Computed values

When rubidium uranyl nitrate (R3̄c) is calculated with r²SCAN, the vibrational frequency with the highest IR intensity is 1538 cm⁻¹, the band strength A of the most intense IR absorption is 3068 km/mol, the total integrated IR intensity is 6695 km/mol and the maximum polar LO phonon wavenumber is 1581 cm⁻¹.

We ran r²SCAN on HfCaF₆ (Fm3̄m) and found that its vibrational frequency with the highest IR intensity is 486 cm⁻¹, its band strength A of the most intense IR absorption is 1862 km/mol, its total integrated IR intensity is 2571 km/mol and its maximum polar LO phonon wavenumber is 600 cm⁻¹.